First-principles data

* triclinic SrCaTa3NbSi8O28 [P1, triclinic]: r2SCAN high-frequency dielectric constant ε∞ (r2SCAN) 3.07
* orthorhombic Al2Si7C7N2 [Cmc21, orthorhombic]: r2SCAN high-frequency dielectric constant ε∞ (r2SCAN) 6.01